First-principles data

Task: estimate the DFT (LDA) result for Bi1 Br1 Sn1 (No. 156).
Answer: cell volume V (Z = 1) 95.14 Å³

Q: What does DFT (r2SCAN) give for Ra3Ge2B6O16 (P-1)?
A: The cell volume V (27 atoms) is 335.1 Å³ and the volume per atom is 12.41 Å³.

Task: estimate the PET-OMat-S (machine-learned potential) result for Zr4GeSi (I422).
Answer: cell volume V 237.7 Å³ and number of formula units Z 2

Q: What does DFT (r2SCAN) give for Fe7 Ga3 (No. 12)?
A: The cell volume V is 247.4 Å³ and the number of atoms in the cell is 20.

Q: What does rigid-ion Morse (force field) give for Ca1 Mg1 O6 Zr2 (No. 31)?
A: The cell volume V (Z = 2) is 245.9 Å³.

Task: estimate the PET-OMAD-S (machine-learned potential) result for Al4Pt2GaSi (P-6m2).
Answer: cell volume V (Z = 1) 128.2 Å³

Task: estimate the DFT (r2SCAN) result for half-Heusler DyNiSb.
Answer: cell volume V (12 atoms) 253.2 Å³

Task: estimate the rMS-RPBEl result for YAgSe2 (P2/m).
Answer: cell volume V 214.1 Å³ and number of formula units Z 2

Task: estimate the DFT-PBEsol result for Hg1 Mg2 S5 Zn2 (No. 160).
Answer: cell volume V (hexagonal axes) 651.1 Å³, number of atoms in the cell 30 and volume per atom 21.70 Å³

Task: estimate the r2SCAN+rVV10 result for Ag1 S1 Tl1 (No. 62).
Answer: cell volume V 267.1 Å³ and number of atoms in the cell 12

Task: estimate the PBE+U result for Gd2Co15Ga2 (R-3m).
Answer: cell volume V (hexagonal axes, Z = 3) 746.1 Å³ and volume per atom 13.09 Å³

Q: What does DFT (r2SCAN) give for Cs2 F6 In1 Li1 (No. 225)?
A: The cell volume V is 656.0 Å³ and the number of formula units Z is 4.

Task: estimate the r2SCAN+rVV10 result for Ge1 K2 Te4 Zn1 (No. 121).
Answer: cell volume V (16 atoms) 504.2 Å³

Task: estimate the r2SCAN+rVV10 result for Se3 Sn1 Tl1 (No. 2).
Answer: cell volume V (Z = 2) 291.8 Å³ and volume per atom 29.18 Å³

Task: estimate the hybrid DFT (HSE06) result for Mo6 Ni2 Pt1 (No. 164).
Answer: cell volume V (Z = 1) 129.8 Å³

Q: What does PBEsol+D3 give for CsO (cesium peroxide) (No. 189)?
A: The cell volume V is 283.0 Å³, the number of atoms in the cell is 12 and the volume per atom is 23.59 Å³.

Q: What does DFT-PBEsol give for vacancy-ordered double perovskite cesium hafnium chloride?
A: The cell volume V is 1102 Å³, the number of atoms in the cell is 36 and the volume per atom is 30.61 Å³.

Q: What does DFT (r2SCAN) give for Hf1 N3 Ti2 (No. 12)?
A: The cell volume V (Z = 4) is 247.2 Å³.

Q: What does DFT (r2SCAN) give for Dy1 O8 Pm1 V2 (No. 119)?
A: The cell volume V (Z = 2) is 330.2 Å³ and the volume per atom is 13.76 Å³.

Q: What does DFT-PBEsol give for Mo1 Sn2 (No. 180)?
A: The cell volume V is 172.1 Å³ and the number of formula units Z is 3.

Q: What does rev-vdW-DF2 give for Ge1 Ti1 (No. 123)?
A: The cell volume V is 32.02 Å³ and the number of formula units Z is 1.

Q: What does DFT (LDA) give for Bi2 S3 Sb2 Se1 Te2 (No. 6)?
A: The cell volume V is 268.1 Å³, the number of formula units Z is 1 and the volume per atom is 26.81 Å³.

Task: estimate the PET-OMAD-S (machine-learned potential) result for F3 Ga2 (No. 12).
Answer: cell volume V (20 atoms) 283.6 Å³

Q: What does r2SCAN+rVV10 give for Cl1 Gd1 I8 O23 Sn1 (No. 1)?
A: The cell volume V is 557.3 Å³ and the number of atoms in the cell is 34.